First-principles data

Within hybrid DFT (HSE06), Li₂AcGaSe₃S in Cm, monoclinic is found to have a cell volume V of 369.6 Å³ and a number of formula units Z of 2.

Li5NbO5 in C2/m was studied in CAM-B3LYP, where its unit cell volume equals 210.4 Å³, its number of formula units Z equals 2 and its volume per atom equals 9.564 Å³.

Y₂Ni₄Ga₃ in R-3m, rhombohedral was studied in DFT (r2SCAN), where its cell volume (hexagonal axes, Z = 6) equals 838.6 Å³.

Within DFT (r2SCAN), HgZn₃S₄ in I-42m, tetragonal is found to have a unit cell volume of 335.7 Å³ and a number of formula units Z of 2.

Within DFT (PBEsol), K2Si2O5 in I41/a is found to have a cell volume (72 atoms) of 1178 Å³ and a volume per atom of 16.36 Å³.

Within hybrid DFT (HSE06), PbCdSn₂Se₄ in P2/m, monoclinic is found to have a cell volume of 213.5 Å³ and a number of formula units Z of 1.

Within GFN1-xTB (tight binding), ordered Ga₀.₇₅Al₀.₂₅As₀.₇₅P₀.₂₅ in Pm, monoclinic is found to have a volume of the unit cell of 184.2 Å³ and a number of atoms in the cell of 8.

Within r2SCAN+U, ZnSc2CrO6 in Pmc21 is found to have a unit-cell volume of 659.4 Å³ and a number of formula units Z of 6.

PbCu₂O₂ in C2/c, monoclinic was studied in DFT (r2SCAN), where its unit cell volume equals 300.6 Å³, its number of atoms in the cell equals 20 and its volume per atom equals 15.03 Å³.

Within rigid-ion Morse (force field), BaSrGe2O6 in P4/mmm is found to have a cell volume of 116.2 Å³ and a number of atoms in the cell of 10.

Within rev-vdW-DF2, portlandite (slaked lime) is found to have a volume of the unit cell (Z = 1) of 53.65 Å³.

Within PET-OMat-S (machine-learned potential), La₄GaPS₂ in P2/m, monoclinic is found to have a unit cell volume (8 atoms) of 219.4 Å³ and a volume per atom of 27.43 Å³.

HfPtSi in F-43m, cubic was studied in PET-OMAD-S+D3(BJ) (machine-learned potential), where its conventional cell volume equals 214.8 Å³ and its number of formula units Z equals 4.

Ba₃Zn₅ in P6₃/mmc, hexagonal was studied in r2SCAN+rVV10, where its cell volume V (Z = 2) equals 431.7 Å³.

HfZrNb₄Mo₂B₈ in P2/m, monoclinic was studied in DFT (r2SCAN), where its unit cell volume equals 197.7 Å³ and its number of formula units Z equals 1.

Within DFT (PBE), Sn₄GePb₃ in Pm, monoclinic is found to have a unit cell volume (8 atoms) of 300.8 Å³ and a volume per atom of 37.60 Å³.